FeFrF<sub>6</sub> (R-3m, No. 166) by r2SCAN+U => magnitude of the Fe spin magnetic moment with spin-orbit coupling 2.52 μB
Li2ScPuTe4 (P2/m, #10) by r2SCAN+rVV10 => magnitude of the Pu spin magnetic moment with spin-orbit coupling 4.75 μB